First-principles data

Task: estimate the r²SCAN+rVV10 result for CaLaOs4B4 in P4/mmm.
Answer: principal EFG component Vzz at La -27.13 10²¹ V/m², EFG asymmetry parameter η at La 0.00, highest nuclear quadrupole resonance frequency of lanthanum-139 28.96 MHz and quadrupole coupling constant CQ of ¹³⁹La 135.14 MHz